Simulation summary

- rhombohedral Bi: r2SCAN+rVV10 ρ(300 K) 9.66 g/cm^3, bulk modulus without zero-point or thermal effects 31 GPa, K(T = 0 K) 31 GPa, K(T = 300 K) 28 GPa, isobaric heat capacity at 300 K 25.0 J/(mol K), specific heat (300 K) 0.120 kJ/(kg K); vs lab value: density = 9.75 g/cm³ (arsenic structure), bulk modulus = 31.5 GPa (I), heat capacity = 25.52 J/(mol K) (α-As type, 298 K)
- Ca4P2O (I4/mmm): DFT-r2SCAN ρ(300 K) 2.57 g/cm^3, bulk modulus without zero-point or thermal effects 67 GPa, K(T = 0 K) 65 GPa, K(T = 300 K) 63 GPa, isobaric heat capacity at 300 K 161.7 J/(mol K), specific heat (300 K) 0.678 kJ/(kg K)
- Ba4In2Te2S5 (P4/mbm): r2SCAN+rVV10 ρ(300 K) 5.05 g/cm^3, bulk modulus without zero-point or thermal effects 38 GPa, K(T = 0 K) 38 GPa, K(T = 300 K) 36 GPa, isobaric heat capacity at 300 K 316 J/(mol K), specific heat (300 K) 0.264 kJ/(kg K)
- SrV4O9 (P4/n): r2SCAN+U ρ(300 K) 3.83 g/cm^3, bulk modulus without zero-point or thermal effects 35 GPa, K(T = 0 K) 35 GPa, K(T = 300 K) 36 GPa, isobaric heat capacity at 300 K 258 J/(mol K), specific heat (300 K) 0.593 kJ/(kg K)